DFT results

compound; space group; system; functional; remark; result
MgV2O4; P-1, #2; -; r²SCAN+U; -; "V quadrupolar coupling magnitude 8.56 MHz; maximum vanadium nuclear quadrupole resonance (NQR) frequency 1.71 MHz"
Ca6LaTe8; Fm-3m, #225; -; r²SCAN+rVV10; -; "shear modulus 17.2 GPa; elastic modulus (E) 44.4 GPa; Poisson ratio 0.29; density 4.57 g/cm3; modulus of hydrostatic compression 35.4 GPa; universal elastic anisotropy (AU) 1.3"
C7H10O4S2; Cc; -; r²SCAN + spin-orbit coupling; -; r2SCAN band gap with spin-orbit coupling 3.27 eV
Ta4Au; I4/m, #87; +1% biaxial strain in the (110) plane; r²SCAN; -; softest optical mode frequency at q = 0 (negative if unstable) 96.82 cm⁻¹
NiPtCl6; R-3; -; r²SCAN; without LO-TO splitting; highest optical phonon frequency at Γ 336 cm⁻¹
Ag2AlSbTe4; I-4, #82; -; r²SCAN+rVV10; -; "occupied Sb 5p band center relative to the valence band maximum -3.80 eV; occupation n_5s per Te atom 1.8; occupied Te 5s band center relative to the valence band maximum -11.63 eV; occupation n_5p per Te atom 4.5; occupied Te 5p band center relative to the valence band maximum -3.04 eV"
CaRhNiGa2; I-4m2, #119; -; GGA-PBEsol; doubtful; "Drude plasma frequency for light polarized along c 5.265 eV; product of resistivity and electron mean free path along the c direction 11.57 10⁻¹⁶ Ω m²"
Cs2BaBr4; I-42d, #122; -; PBEsol, with the gap widened to HSE06's; -; "electronic dielectric constant with a scissor shift to the HSE06 band gap 2.9; static dielectric constant with the band gap corrected to the HSE06 value 11.8"
Cs2AgPBr6; Fm-3m, #225; -; GGA-PBEsol; -; softest optical mode frequency at q = 0 (negative if unstable) 34.55 cm⁻¹
Dy2ErIn3Te6; C2/m, #12; -; HSE; 4f levels left out; theoretical minimum direct energy gap 0.87 eV
LaCr4N4; I4/m, #87; -; r²SCAN; -; "largest sphere-integrated spin magnetic moment 2.08 μB; average spin splitting in the highest 1 eV of occupied states 0.113 eV; avg. spin splitting (CBM to CBM + 1 eV) 0.15 eV; largest transport spin polarization 16 %; energy change from the most favourable altermagnetic order to the most favourable competing order 35 meV per magnetic atom"
Eu(SeO3)Cl; Pnma, #62; -; r²SCAN; -; "EFG Vzz (Se) -35.5 ×10²¹ V/m²; asymmetry parameter η of the Se EFG tensor 0.15; EFG Vzz (Cl) 4.94 ×10²¹ V/m²; asymmetry parameter η of the Cl EFG tensor 0.42; Cl quadrupolar coupling magnitude 9.76 MHz; maximum chlorine nuclear quadrupole resonance (NQR) frequency 5.02 MHz"
CsLi2ScBr6; R-3, #148; -; r²SCAN; -; low-frequency dielectric constant 7
NbMoB2; Pmc2_1, #26; -; r²SCAN; -; "small-sphere absorption in water over the 400–700 nm range 14 μm²/μm³; small-sphere absorption in water over the 700–1350 nm range 5.3 μm²/μm³"
Eu3P6O6N8; P-3, #147; -; r²SCAN; -; "EFG Vzz (P) 4.47 ×10²¹ V/m²; asymmetry parameter η of the P EFG tensor 0.18; EFG Vzz (O) 8.14 ×10²¹ V/m²; asymmetry parameter η of the O EFG tensor 0.13; O quadrupolar coupling magnitude 5.04 MHz; maximum oxygen nuclear quadrupole resonance (NQR) frequency 1.51 MHz"
Ag5Pt; Pmmm; -; HSE; -; softest optical mode frequency at q = 0 (negative if unstable) 44.26 cm⁻¹
Y3InO; Ama2; -; r²SCAN+rVV10; -; "EFG Vzz (In) -5.94 ×10²¹ V/m²; asymmetry parameter η of the In EFG tensor 0.83; In quadrupolar coupling magnitude 111 MHz; maximum indium nuclear quadrupole resonance (NQR) frequency 17.4 MHz; EFG Vzz (O) -1.53 ×10²¹ V/m²; asymmetry parameter η of the O EFG tensor 0.08"
mu-phase Ta6Ni7; -; (01-12) slab; r²SCAN; -; surface energy γ 2.9 J/m²
MgZnS2; P-4m2; (112) surface; the study of adsorption in HSE06+D4 (starting from r²SCAN's structures); -; energy of adsorption of CO from the D4-corrected HSE06 hybrid functional -0.57 eV
HfVO4; C2/m, #12; +2.4% biaxial strain in the (001) plane; r²SCAN; doubtful; harmonic mean of the directional hole effective masses 3.479 m_0
Ba3Pd7C2; R-3m, #166; -; PBEsol+DMFT at 600 K with a fixed double counting; -; DMFT magnetic-ion character of the band-edge states (lesser of the two edge values, 0 if there is no gap or a broad band defines it) 0.00 %
Cs2CdCl2F2; I4/mmm; -; r²SCAN+rVV10; -; valence-band separation Ev1 − Ev2 0.01 eV
MgRh2Al2; P4/mbm; -; r²SCAN; -; "average atomic basin volume of magnesium from Bader analysis 6.2 Å3; average atomic basin volume of rhodium from Bader analysis 27.2 Å3; average atomic basin volume of aluminum from Bader analysis 7.0 Å3"
Rb2Pd3US6; Fmmm, #69; -; r²SCAN; -; net spin moment 0.2 Bohr magnetons per atom